Computed values

formula; space group; theory; N(EF) [per eV per atom]
cubic CaLaMgGa; F-43m, No. 216; r²SCAN; 0.41